Compound, Space group, Case, Theory, Result
La5ScSe6, C2/m, -, r2SCAN+rVV10, energy above hull 40 meV/atom; cohesive energy 5.63 eV/atom; states at Fermi level 0.64 per eV per atom; unenhanced Sommerfeld coefficient 18.0 mJ/(mol K²); density 6.28 g/cm³
orthorhombic lanthanum titanium trioxide (LaTiO3), Pnma, +4.5% shear strain between [010] and [001], PBEsol+DMFT, electronic heat capacity coefficient γ 11.975 mJ/(mol K²)
B2InRu5Zr2, P4/mbm, -, r2SCAN meta-GGA, energy above hull 0.0 meV/atom; cohesive energy 6.34 eV/atom; states at Fermi level 0.63 per eV per atom; unenhanced Sommerfeld coefficient 14.9 mJ/(mol K²); density 9.80 g/cm³
Ni4Pd5, C2/m, -, PBEsol+DMFT, electronic heat capacity coefficient γ 127.80 mJ/(mol K²)
Ag2S2Se2SiZn, C2, element: Zn, "r2SCAN, harmonic", ratio of the lowest phonon gap's upper edge to its lower (1 if there is no gap) by r2SCAN 1.08; zero-point energy by r2SCAN 34.2 meV per atom; vibrational entropy at 298 K by r2SCAN 293.6 J/(mol K); mean frequency of Zn's vibrations by r2SCAN 136 cm⁻¹; mean force constant of Zn by r2SCAN 89 N/m; root-mean-square displacement of Zn along one axis at 0 K by r2SCAN 0.05099 Å
CoTiV, Amm2, -, r2SCAN meta-GGA, energy above hull 91 meV/atom; cohesive energy 4.88 eV/atom; states at Fermi level 0.79 per eV per atom; unenhanced Sommerfeld coefficient 5.58 mJ/(mol K²); density 6.59 g/cm³
O4SnTi, I-4m2, -, r2SCAN meta-GGA, vibrational entropy (50 K) 5.4 J/(mol K); vibrational entropy (100 K) 23.4 J/(mol K); vibrational entropy (200 K) 67.2 J/(mol K); vibrational entropy (298 K) 106.8 J/(mol K); vibrational entropy (600 K) 195.0 J/(mol K); vibrational entropy (1000 K) 267.0 J/(mol K)
S2Se4VZr2, P3m1, -, PBEsol+DMFT, electronic heat capacity coefficient γ 74.925 mJ/(mol K²)
LiIrNiGa, F-43m, -, PBEsol+DMFT, electronic heat capacity coefficient γ 4.136 mJ/(mol K²)
Mg5Pt2Sr, Immm, -, r2SCAN meta-GGA, energy above hull 14 meV/atom; cohesive energy 3.33 eV/atom; states at Fermi level 0.54 per eV per atom; unenhanced Sommerfeld coefficient 10.16 mJ/(mol K²); density 5.50 g/cm³; formation energy with spin-orbit coupling -0.599 eV/atom
Cu4FePd7, P-3m1, -, r2SCAN meta-GGA, energy above hull 48 meV/atom; cohesive energy 4.17 eV/atom; states at Fermi level 0.46 per eV per atom; unenhanced Sommerfeld coefficient 13.1 mJ/(mol K²); density 10.66 g/cm³
Au2Mg3Sn, P4/mmm, -, r2SCAN meta-GGA, energy above hull 56 meV/atom; cohesive energy 2.98 eV/atom; states at Fermi level 0.30 per eV per atom; unenhanced Sommerfeld coefficient 4.20 mJ/(mol K²); density 8.30 g/cm³; formation energy with spin-orbit coupling -0.444 eV/atom
AlPd, P213, -, "r2SCAN, harmonic, at constant volume", harmonic heat capacity at 298 K by r2SCAN 45.4 J/(mol K)
TiNbSe, P4/nmm, -, PBEsol+DMFT, electronic heat capacity coefficient γ 5.052 mJ/(mol K²)
CsRh2As2, I4/mmm, "(101) surface, 11.5 Å film", PBEsol+DMFT, electronic heat capacity coefficient γ 7.540 mJ/(mol K²)
(100) AgCuOTe surface, P4/nmm, 3.8 Å film, PBEsol+DMFT, electronic heat capacity coefficient γ 3.896 mJ/(mol K²)
Au5CaMg, I-4m2, -, r2SCAN meta-GGA, energy above hull 0.0 meV/atom; cohesive energy 3.56 eV/atom; states at Fermi level 0.32 per eV per atom; unenhanced Sommerfeld coefficient 5.25 mJ/(mol K²); density 12.83 g/cm³; formation energy with spin-orbit coupling -0.578 eV/atom
BiPt9Sn2, P4/mmm, -, r2SCAN meta-GGA, energy above hull 66 meV/atom; cohesive energy 5.24 eV/atom; states at Fermi level 0.30 per eV per atom; unenhanced Sommerfeld coefficient 8.4 mJ/(mol K²); density 18.18 g/cm³; formation energy with spin-orbit coupling -0.180 eV/atom
AuPdSb2, P-3m1, at 2 GPa, PBEsol+DMFT, electronic heat capacity coefficient γ 3.820 mJ/(mol K²)
MoO6V3, R3, -, "harmonic phonons (r2SCAN+U, with PBEsol+U's Born charges)", zero-point energy by r2SCAN+U 68.5 meV per atom; vibrational entropy at 298 K by r2SCAN+U 167 J/(mol K); harmonic heat capacity at 298 K by r2SCAN+U 190 J/(mol K)
Pd12SiY4, Im-3m, -, r2SCAN meta-GGA, energy above hull 0.0 meV/atom; cohesive energy 5.08 eV/atom; states at Fermi level 0.17 per eV per atom; unenhanced Sommerfeld coefficient 6.6 mJ/(mol K²); density 9.44 g/cm³
C2FeMnSc, I-4m2, -, r2SCAN meta-GGA, energy above hull 249 meV/atom; cohesive energy 5.49 eV/atom; states at Fermi level 0.33 per eV per atom; unenhanced Sommerfeld coefficient 3.90 mJ/(mol K²); density 5.86 g/cm³
HfNi15Si4, P4/mmm, -, r2SCAN meta-GGA, energy above hull 19 meV/atom; cohesive energy 5.17 eV/atom; states at Fermi level 0.46 per eV per atom; unenhanced Sommerfeld coefficient 21.8 mJ/(mol K²); density 8.97 g/cm³; formation energy with spin-orbit coupling -0.431 eV/atom
Nb5Ta8, P-1, -, r2SCAN meta-GGA, energy above hull 1 meV/atom; cohesive energy 7.38 eV/atom; states at Fermi level 1.23 per eV per atom; unenhanced Sommerfeld coefficient 37.8 mJ/(mol K²); density 13.55 g/cm³; formation energy with spin-orbit coupling -0.010 eV/atom